Within r²SCAN+rVV10 with HSE06 band edges, K replacing Ba (K(Ba)) in BaMg5Bi4 (#164) (growth conditions giving the lowest defect formation energy) is found to have a defect formation energy at mid-gap of -0.01 eV. Si on the Mg site (Si(Mg)) in orthorhombic MgSiN2 (growth conditions giving the lowest defect formation energy) was studied in r²SCAN with HSE06 band edges, where its defect formation energy at mid-gap equals 1.64 eV. Within r²SCAN with HSE06 band edges, Al replacing Hf (Al(Hf)) in Hf2(CN2)N2 (#164) (equilibrated with the crystal's decomposition phases) is found to have a defect formation energy at mid-gap of 1.36 eV. A missing O atom (v(O)) in AgBiCr2O8 (#82) (Wyckoff position 8g (0.12, 0.24, 0.42), in equilibrium with the host's decomposition products) was studied in r²SCAN with HSE06 band edges (remark: further charges may be stable; By its imaginary polar vibration the perfect crystal would distort at 0 K, and these numbers are for the undistorted form), where its defect formation energy at mid-gap equals 0.21 eV. K vacancy in K3AlAs2 (P-1) (site 2i at 0.22 0.58 0.26, in the growth that favours it most) was studied in r²SCAN+rVV10 with HSE06 band edges (remark: further charges may be stable), where its defect formation energy at mid-gap equals 0.19 eV. Within r²SCAN with HSE06 band edges, Mg replacing Ga (Mg(Ga)) in Ca6GaN5 (#193) (growth conditions giving the lowest defect formation energy) (remark: further charges may be stable) is found to have a defect formation energy at mid-gap of 1.62 eV. Within r²SCAN+rVV10 with HSE06 band edges, I replacing Te (I(Te)) in Ga2Te5 (#87) (8h site at (0.19, 0.33, 0), under the most favorable growth conditions for the defect) (remark: further charges may be stable) is found to have a defect formation energy at mid-gap of 1.25 eV. Al replacing Zn (Al(Zn)) in CsHoZnTe3 (#63) (growth conditions giving the lowest defect formation energy) was studied in r²SCAN+rVV10 with HSE06 band edges, where its defect formation energy at mid-gap equals 0.16 eV. Within r²SCAN with HSE06 band edges, Cl replacing O (Cl(O)) in Ag2PO3F (#15) (8f site at (0.15, 0.15, 0.11), most favorable growth conditions for the defect) is found to have a defect formation energy at mid-gap of 2.14 eV. Si replacing Al (Si(Al)) in rhombohedral Al4C3 (#166) (growth environment most conducive to this defect, lattice site 6c (0, 0, 0.13)) was studied in r²SCAN with HSE06 band edges (remark: further charges may be stable), where its defect formation energy at mid-gap equals -0.08 eV. Within r²SCAN with HSE06 band edges, a missing S atom (v(S)) in CuPt2S4 (#10) (lattice site 2n, (x, y, z) = (0.24, 0.5, 0.78), synthesis conditions where the defect forms most readily) is found to have a defect formation energy at mid-gap of 1.35 eV. Within r²SCAN+rVV10 with HSE06 band edges, Nb on Mo's site in Cu2MoS4 (P-42m) (in the growth that favours it most) is found to have a defect formation energy at mid-gap of 0.42 eV. A missing O atom (v(O)) in orthorhombic LaScO3 (#62) (growth environment most conducive to this defect, lattice site 4c (0.47, 0.25, 0.6)) was studied in r²SCAN with HSE06 band edges (remark: further charges may be stable), where its defect formation energy at mid-gap equals -0.96 eV. Within r²SCAN+rVV10 with HSE06 band edges, Fe replacing Mo (Fe(Mo)) in 2H-MoSe2 (growth conditions giving the lowest defect formation energy) is found to have a defect formation energy at mid-gap of 1.70 eV. Within r²SCAN with HSE06 band edges, Ge vacancy in CuAlGeS4 (I-4) (in the growth that favours it most) (remark: further charges may be stable) is found to have a defect formation energy at mid-gap of 1.91 eV. Within r²SCAN+rVV10 with HSE06 band edges, Al replacing Si (Al(Si)) in Ag2CdSiSe3S (#8) (growth conditions giving the lowest defect formation energy) is found to have a defect formation energy at mid-gap of 0.15 eV. Within r²SCAN with HSE06 band edges, interstitial O (O(i)) in Zn2SiO4-III (growth conditions giving the lowest defect formation energy) is found to have a defect formation energy at mid-gap of 3.33 eV. Te on the Se site (Te(Se)) in BaYCuTe2Se (#63) (growth conditions giving the lowest defect formation energy) was studied in r²SCAN+rVV10 with HSE06 band edges, where its defect formation energy at mid-gap equals 0.08 eV. Within r²SCAN with HSE06 band edges, P vacancy in Ag3Sn2Si3P6 (I-43m) (in the growth that favours it most) is found to have a defect formation energy at mid-gap of 1.30 eV. C replacing O (C(O)) in celestine (SrSO4) (#62) (growth environment most conducive to this defect, lattice site 4c (0.41, 0.25, 0.91)) was studied in r²SCAN with HSE06 band edges, where its defect formation energy at mid-gap equals 5.09 eV. H at an interstitial site (H(i)) in chalcopyrite AgInSe2 (growth conditions giving the lowest defect formation energy) was studied in r²SCAN+rVV10 with HSE06 band edges, where its defect formation energy at mid-gap equals 1.25 eV. Within r²SCAN with HSE06 band edges, Cl replacing O (Cl(O)) in Pb5Ti5O14 (#1) (1a site, fractional coordinates 0.42, 0.78, 0.89, growth limit where the defect forms most readily) (remark: further charges may be stable) is found to have a defect formation energy at mid-gap of 2.23 eV. Within r²SCAN with HSE06 band edges, interstitial Ga (Ga(i)) in ordered In0.5Ga0.5N (#26) (equilibrated with the crystal's decomposition phases) (remark: further charges may be stable) is found to have a defect formation energy at mid-gap of 3.57 eV. Within r²SCAN with HSE06 band edges, Mg replacing Ga (Mg(Ga)) in ordered GaSb0.5P0.5 (#122) (growth conditions giving the lowest defect formation energy) is found to have a defect formation energy at mid-gap of 0.29 eV.